* CuRh$_3$Ca$_2$Sb$_4$ (space group C222): HSE06 hybrid DFT DOS near E$_F$ (about ±0.4 eV) 0.393 states/eV per atom